Compound & Space group & System & Method & Remark & Result & observed \\
\hline
triclinic La₃BiO₇ & P1̄ & temperature: 300, mass of: La, mass: 209.0 & Boltzmann equation in PET-MAD, on a structure that the potential relaxed and DFT didn't, with La's mass set to 209 & - & direction-averaged lattice thermal conductivity κ_lat at 300 K from the phonon BTE with a machine learning potential and one element's atomic mass altered 2.65 W/mK; largest principal value of the MLIP-BTE lattice thermal conductivity tensor at 300 K after mass substitution on one element 2.92 W/mK; lowest directional κL at 300 K from the phonon Boltzmann transport equation using a machine-learning interatomic potential, with one element's mass modified 2.32 W/mK; ratio of maximum to minimum directional lattice thermal conductivity at 300 K from the Boltzmann transport equation with a machine learning potential and a modified atomic mass for one element 1.26; average κL at 300 K without isotope scattering (MLIP, BTE, one element's mass altered) 2.65 W/mK; MLIP-BTE average phonon linewidth normalized by frequency at 300 K with mass substitution on one element 3.14 % & - \\
MgPd5P2 & Immm & - & r²SCAN & - & worst-axis ρ0λ 18.2 ×10⁻¹⁶ Ω m² & - \\
tetragonal Cs₂V₄O₉ & P4₂/m & - & r2SCAN+U shifted to the HSE06 gap & - & refractive index n (λ → ∞) 1.87; high-frequency dielectric constant 3.50; refractive index n (λ = 589 nm) 1.91; optical anisotropy Δn in the long-wavelength limit 0.139; birefringence Δn at 589 nm 0.142; V-number 29 & - \\
orthorhombic Hf₃Nb₂B₆ & Cmmm & - & r²SCAN & - & calculated energy gap 0.00 eV & - \\
tetragonal Y₂AgZn₃Al₄ & P4̄m2 & - & r²SCAN & - & worst-axis ρ0λ 17.3 ×10⁻¹⁶ Ω m² & - \\
rhombohedral Tl₂HgNpI₆ & R3 & - & r2SCAN+rVV10 & - & magnitude of the Np spin magnetic moment with spin-orbit coupling 3.01 Bohr magnetons; total spin moment (SOC included) 2.91 μB per formula unit & - \\
MgCuP & Pnma & Mg on Cu's site & HSE & further charges may be stable & (+1/0) CTL above the VBM 0.49 eV; (+1/0) CTL below the CBM 0.00 eV & - \\
tetragonal ScAuAs₂ & P4/nmm & - & r²SCAN & - & optical reflectivity R at 450 nm 53 %; optical reflectivity R at 550 nm 52 %; optical reflectivity R at 633 nm 57 %; optical reflectivity R at 650 nm 58 % & - \\
tetragonal MgAu₂Zn₂ & I4/mmm & - & r²SCAN & - & average Bader volume of Mg 6.5 Å³; average Bader volume of Au 27.0 Å³; average Bader volume of Zn 13.3 Å³ & - \\
tetragonal LiCePO & P4/nmm & - & r²SCAN & - & mean Bader effective charge QB of Li 0.85 e; mean Bader effective charge QB of Ce 2.09 e; mean Bader effective charge QB of P -1.72 e; mean Bader effective charge QB of O -1.22 e & - \\
tetragonal Y₂RhAu₃Al₄ & P4̄m2 & - & r²SCAN & - & width of the energy range where the principal components of Re ε differ in sign 0.00 eV; mean interband ε″ (800–2500 nm) 34 & - \\
monoclinic RbThSe₂Cl & P2₁/m & - & r2SCAN+rVV10 shifted to the HSE06 gap & - & refractive index n (λ → ∞) 2.10; high-frequency dielectric constant 4.39; refractive index n (λ = 589 nm) 2.21; optical anisotropy Δn in the long-wavelength limit 0.230; birefringence Δn at 589 nm 0.300; V-number 13 & - \\
cubic Ni₂ZrSn & Fm3̄m & - & GGA-PBEsol & - & formation energy -0.55 eV per atom & - \\
tetragonal V₂WMn₃ & P4/mmm & - & r²SCAN & - & reflection dip wavelength λ_dip 460 nm; dip reflectance 47 % & - \\
Pm-3m SrMg(110) on P4mm PbTiO3(100) & - & - & r2SCAN+rVV10 & this method failed a lab check: work of separation & work per unit area to separate the interface into two free surfaces 1.92 J/m² & - \\
PtAg2Au5 & Pbam & - & r²SCAN & - & lightness in the CIE L*a*b* color space 82; colour parameter a* 2; CIELAB b* 7; C* 7 & - \\
tetragonal CaPbCu₂F₈ & I4̄ & - & r2SCAN+U & - & net magnetic moment μ 0.00 μ_B/atom & - \\
chalcopyrite CuAlS₂ & - & - & DD-r2SCANH with spin-orbit coupling & - & calculated energy gap 3.44 eV & band gap 3.5 eV (chalcopyrite) \\
tetragonal ThNI & P4/nmm & I interstitial & HSE & - & (+1/0) CTL above the VBM 1.73 eV; (+1/0) CTL below the CBM 1.99 eV; (0/-1) CTL above the VBM 2.10 eV; (0/-1) CTL below the CBM 1.62 eV & - \\
orthorhombic Ba₂Ag₅Ga₅ & Amm2 & - & r²SCAN & - & average Bader volume of Ba 28.2 Å³; average Bader volume of Ag 23.1 Å³; average Bader volume of Ga 18.5 Å³ & - \\
hexagonal YVB₄ & P6/mmm & - & r²SCAN & - & average Bader volume of Y 13.2 Å³; average Bader volume of V 8.3 Å³; average Bader volume of B 9.1 Å³ & - \\
orthorhombic ZnSiN₂ & - & - & r²SCAN & - & thermal pressure coefficient along the a axis at 300 K 2.5 MPa/K; ∂Pb/∂T at constant strain at 300 K 3.0 MPa/K; thermal pressure coefficient along the c axis at 300 K 2.5 MPa/K & - \\
CuSc₀.₃₆₇Al₀.₆₃₃O₂ & P6₃/mmc & chemically disordered alloy & HSE & - & calculated band gap in the presence of spin-orbit coupling 3.54 eV; calculated direct band gap 3.88 eV; calculated bandgap bowing coefficient b 0.67 eV & - \\
double perovskite Sr₂GdRuO₆(010) slab & - & terminated by O over O and Sr & r²SCAN & - & shift of the outer O atoms toward the vacuum, relative to the slab midplane -0.36 Å & - \\
cubic Ca₃Co₄As₄ & I4̄3m & - & r²SCAN & - & mean Bader effective charge QB of Ca 1.37 e; mean Bader effective charge QB of Co -0.04 e; mean Bader effective charge QB of As -0.99 e & - \\
Nb8Mn12Be3Zn & P2/m & - & GGA-PBEsol & - & net magnetic moment μ 0.00 μ_B/atom & - \\
CsTl(SH)2 & I4/m & - & r2SCAN+rVV10 & - & convex hull distance ΔE_hull 14 meV per atom; cohesive energy per atom 2.95 eV per atom; mass density 4.78 g cm⁻³; formation enthalpy with spin-orbit coupling -0.600 eV per atom & - \\
tetragonal Ba₂Au₃Sn₄Ge & P4̄m2 & neutral Sn-site vacancy (site 2 of 3), 30-atom cell & DFT-LDA & - & electronic density of states near the Fermi level (within about 0.4 eV) 0.405 states/eV per atom & - \\
orthorhombic GaTiSe₃ & Pnma & - & r2SCAN + SOC & - & orbital moment μL of Ti for b-axis magnetisation -0.015 Bohr magnetons; Ti orbital magnetic moment (spin quantization axis along c) -0.013 Bohr magnetons & - \\
O1-NiO2 & P-3m1 & Cd substituting for Ni, 5.56% Cd & r2SCAN+D3(BJ) & - & total spin magnetic moment of the cell 2 Bohr magnetons; maximum site-projected spin moment 0.294 Bohr magnetons & - \\
orthorhombic CsLaCuF₆ & Imma & - & r2SCAN+U & - & Vzz(Cs) 3.57 ×10²¹ V/m²; electric field gradient asymmetry η at the cesium nucleus 0.14; Cs NQCC (absolute value) 0.296 MHz; Cs NQR frequency ν_NQR (highest line) 0.063 MHz; Vzz(La) 8.70 ×10²¹ V/m²; electric field gradient asymmetry η at the lanthanum nucleus 0.86 & - \\
tetragonal K₃NbO₄ & I4/mmm & - & PBEsol+DMFT & - & largest long-lived d-shell local moment in the paramagnetic state 0.041 Bohr magnetons; instantaneous d-shell moment (maximum over sites) 1.411 Bohr magnetons & - \\